- scandium tungsten oxide (Sc3WO7) [#20]: r2SCAN+U magnetic moment 0.00 μB/atom
- Ba1 H1 Li2 P1 [#63]: r²SCAN distance to the next valence band 0.06 eV
- AgMnF4·4H2O [P21/m]: r2SCAN+U+rVV10 volume 9.4 Å³/atom
- Ag2 Ba2 S2 Se1 [#12], +1.5% biaxial strain in the (001) plane: PBEsol calculated band gap 1.01 eV
- Nb5Se4(110)/body-centered cubic W(100) interface, fit 2: r2SCAN+rVV10 work of separation 2.63 J/m², shortest distance across 2.45 Å, contact potential -0.649 eV
- Sr-Ir-In-Ga compound SrIrIn3Ga [#51]: r²SCAN mean Bader basin volume (Sr) 20.0 Å³, mean Bader basin volume (Ir) 24.4 Å³, mean Bader basin volume (In) 24.6 Å³, mean Bader basin volume (Ga) 20.8 Å³
- B4 O7 Sr1 [#31]: HSE06+D3 formation energy -2.80 eV/atom [measured: formation enthalpy = -3332.6 kJ/mol (orthorhombic, 298 K)]
- Ba2 Cl1 P1 [#166]: r2SCAN+rVV10 elastic constant (C11) 62.8 GPa, elastic constant (C12) 19.7 GPa, elastic constant (C13) 22.6 GPa, elastic constant (C33) 38.7 GPa, elastic constant (C44) 21.9 GPa, elastic constant (C14) 6.3 GPa
- Sn2SiC [Cm]: MACE-MPA-0 (machine-learned potential) highest zone-centre vibration of the computed cell 478.4 cm⁻¹
- Ti3VIr2 [P-3m1]: r2SCAN + spin-orbit coupling spin magnetisation 0.12 T
- MgBr2(0001)/AlGaAs2(112) [zincblende (110)] interface: r2SCAN+rVV10 work of separation 0.174 J/m², shortest distance across 3.70 Å, interface dipole -0.102 eV
- C11H12N2O [#4]: r2SCAN+rVV10 elastic constant (C44) 5.5 GPa, elastic constant (C55) 4.0 GPa, elastic constant (C66) 4.1 GPa, elastic constant (C15) 1.0 GPa, elastic constant (C25) 0.3 GPa, elastic constant (C35) 2.6 GPa